First-principles data

At the r²SCAN with HSE06 band edges level, interstitial B in PrBO3 [Pnma] (remark: further charges may be stable) shows a zero phonon line (hole capture at charge +1) of 3.69 eV, a relaxation energy (hole capture at charge +1) of 1.38 eV, a mean phonon energy (hole capture at charge +1) of 98 meV, a lower bound on the Huang Rhys factor (hole capture at charge +1) of 14.2 and an emission peak if radiative (hole capture at charge +1) of 2.30 eV.

According to PET-OMat-S (machine-learned potential), Au2Sn3Pb [P-4m2] has an energy relative to the Pn-3m order of -7.481 meV/atom.

According to DFT-r2SCAN, LaCoSb2 [P4/nmm] has a largest spin moment within a sphere of 1.46 μB.

At the r²SCAN+rVV10 level, MnN2Se2 [C2/m] shows a shear modulus of 11.0 GPa, a Young's modulus of 27.0 GPa, a Poisson ratio of 0.23, a density of 3.80 g/cm³, a hydrostatic bulk modulus of 12.2 GPa and a universal anisotropy index of 6.9.

According to r²SCAN+rVV10, BiGeTe3 [P-31m] has a nearest neighbours (Ge–Ge) of 2.41 Å, a nearest neighbours (Ge–Te) of 2.59 Å and a nearest neighbours (Bi–Te) of 3.17 Å.

According to r²SCAN+rVV10, Ca2Co [Pnma] has a formation energy of 0.1 eV/atom.

According to DFT-PBEsol, Fe$_{4}$CoSn$_{4}$ [I4/m] has a formation energy of 0.1 eV/atom.

At the DFT-r2SCAN level, a dilute Hf solute in W5Si3-type pentavanadium trisilicide (remark: it replaces V) shows a heat of solution at saturation of 1.10 eV and a change of volume of 8.8 Å³ per solute atom.